First-principles data

ZnSnBi2 in R3m, No. 160 by LDA => unit cell volume (hexagonal axes) 391.1 Å³, number of atoms in the cell 12
B1 rubidium fluoride by PET-OMAD-S+D3(BJ) (machine-learned potential) => unit cell volume (Z = 4) 169.3 Å³
InGaN2 in Cm, No. 8 by GFN1-xTB (tight binding) => unit cell volume 238.8 Å³, number of formula units Z 4
Co2Cu in P-3m1, No. 164 by PBEsol => unit cell volume (3 atoms) 32.12 Å³
Ga3AlN4 in Cm, No. 8 by MACE-MPA-0 (machine-learned potential) => unit cell volume 194.8 Å³, number of atoms in the cell 16, volume per atom 12.17 Å³
KI in Fm-3m by r2SCAN+D3 => unit cell volume (8 atoms) 345.6 Å³
Nb7Ni in R-3m, No. 166 by HSE06 => unit cell volume (hexagonal axes) 814.2 Å³, number of formula units Z 6
CdIn2SnN4 in I-42m, No. 121 by LDA => unit cell volume (16 atoms) 239.5 Å³
BaRh6Si4 in P-6m2, No. 187 by SOGGA => unit cell volume (11 atoms) 161.7 Å³, volume per atom 14.70 Å³
stannite copper zinc germanium selenide by BEEF-vdW => unit cell volume (Z = 2) 371.3 Å³, volume per atom 23.21 Å³
KAl2SnBi3 in R3m, No. 160 by r2SCAN => unit cell volume (hexagonal axes) 740.7 Å³, number of formula units Z 3
Ag3Au3Sn4Sb4 in P-1, No. 2 by PET-MAD-S 1.6 (machine-learned potential) => unit cell volume 344.3 Å³, number of atoms in the cell 14, volume per atom 24.59 Å³
SnGe in Cm, No. 8 by PBEsol => unit cell volume 571.8 Å³, number of atoms in the cell 20
Li2Ba2AsBi in P-6m2, No. 187 by HSE06 => unit cell volume 180.7 Å³, number of formula units Z 1
MnPd2O6 in P2/m by r2SCAN+U => unit cell volume 196.9 Å³, number of formula units Z 2
Cr2TeO6 in P42/mnm, No. 136 by r2SCAN+U+rVV10 => unit cell volume 186.5 Å³, number of formula units Z 2
LuAlNb2O8 in Cm, No. 8 by PBEsol => unit cell volume 318.0 Å³, number of formula units Z 2, volume per atom 13.25 Å³
ZnSb2Te in R3m, No. 160 by HSE06 => unit cell volume (hexagonal axes, 12 atoms) 392.5 Å³
TaMo2 in P4/mmm by EAM (force field) => unit cell volume (Z = 2) 97.87 Å³
Ga2GeBr8 in C2/m, No. 12 by rev-vdW-DF2 => unit cell volume 709.5 Å³, number of formula units Z 2, volume per atom 32.25 Å³
TiRh2Al2 in P4/mmm by r2SCAN => unit cell volume (Z = 2) 142.3 Å³
MoAlSi in P3212 by r2SCAN => unit cell volume 127.4 Å³, number of atoms in the cell 9, volume per atom 14.15 Å³
Ru2NbGa in P4/mmm, No. 123 by r2SCAN => unit cell volume 58.68 Å³, number of formula units Z 1, volume per atom 14.67 Å³
NbSiAs in P4/nmm by r2SCAN => unit cell volume (6 atoms) 97.20 Å³
LiFeP2O7 in Aem2 by r2SCAN+U => unit cell volume (Z = 4) 590.5 Å³
orpiment (arsenic trisulfide) in P21/c, No. 14 by PET-MAD (a learned potential that was trained on r2SCAN), at its own relaxed structure and not DFT's => unit cell volume 522.4 Å³, number of atoms in the cell 20
ZnGa2GeN4 in Pmc21, No. 26 by r2SCAN => unit cell volume 364.8 Å³, number of atoms in the cell 32, volume per atom 11.40 Å³
Ge6SiC in Pm by PET-OMAD-S (machine-learned potential) => unit cell volume (8 atoms) 154.5 Å³
SrCu6O4 in Pban, No. 50 by r2SCANh => unit cell volume (Z = 2) 328.7 Å³
Ga4N3P in P-6m2, No. 187 by PBEsol+D3(BJ) (remark: doubtful: it relaxed to a cell whose proportions differ from the given one's by over 8%) => unit cell volume (8 atoms) 134.6 Å³
HfTa2NbC4 in R3m, No. 160 by MACE-MPA-0 (machine-learned potential) => unit cell volume (hexagonal axes) 276.3 Å³, number of formula units Z 3, volume per atom 11.51 Å³
Pt2Ge in P63/mmc, No. 194 by PBE => unit cell volume 96.08 Å³, number of atoms in the cell 6